Calculated properties

Crystal & Space group & Theory & Remark & Result \\
\hline
monoclinic Sb$_{2}$O$_{2}$ClF & Cm & HSE06+D3 & - & unit cell volume 233.9 Å³; number of atoms in the cell 12 \\
tetragonal Mn$_{3}$PtC & P$\bar{4}$m2 & SevenNet-0 (machine-learned potential) & doubtful & conventional cell volume 61.50 Å³; number of formula units Z 1; volume per atom 12.30 Å³ \\
Zr2Cr6Fe11 & R-3m & PBE & - & cell volume (hexagonal axes, Z = 3) 716.5 Å³ \\
tetragonal CaRh$_{2}$Ga$_{2}$ & P4/nmm & r²SCAN & - & unit cell volume (Z = 2) 180.5 Å³; volume per atom 18.05 Å³ \\